When PuCe2SrAs4 [P2/m] is calculated with r2SCAN+rVV10, the cell volume per atom is 27.6 Å3/atom. When RuAgSr2O6 [R3] is calculated with r2SCAN, the first moment of the normalized phonon density of states is 271 cm^-1, the Debye temperature θD from the average phonon frequency is 519 K, the largest frequency gap in the phonon band structure is 34 cm^-1, the ZPE is 50.4 meV per atom and the specific heat capacity at constant volume cV (T = 298 K) is 0.438 J g⁻¹ K⁻¹.